Calculated properties

With r2SCAN+rVV10, we obtain for LiMg2SbTe (space group P3m1) a volume of the conventional unit cell (5 atoms) of 125.1 Å³ and a volume per atom of 25.01 Å³. With MACE-MPA-0 (machine-learned potential), we obtain for Zn4SSeTe2 (space group I-42m) a volume of the conventional unit cell (16 atoms) of 412.8 Å³. Calculations on Fe2As (space group P4/nmm) with r2SCAN+rVV10 yield a volume of the conventional unit cell (6 atoms) of 82.74 Å³. Calculations on SnFe3Ge2 (space group P6/mmm) with DFT-PBEsol yield a volume of the conventional unit cell (Z = 1) of 87.46 Å³. With DFT-PBE, we obtain for AuCu4 (space group R-3m) a volume of the conventional unit cell (hexagonal axes, Z = 3) of 203.8 Å³ and a volume per atom of 13.59 Å³. Calculations on CaZnO2 (space group P-4m2) with SevenNet-l3i5 (machine-learned potential) yield a volume of the conventional unit cell (8 atoms) of 119.7 Å³. With DFT (r2SCAN), we obtain for Al9O3N7 (space group R3m) a volume of the conventional unit cell (hexagonal axes, Z = 3) of 582.5 Å³. Calculations on RbSnTeCl (space group Pmn21) with hybrid DFT (HSE06) yield a volume of the conventional unit cell of 288.4 Å³ and a number of formula units Z of 2.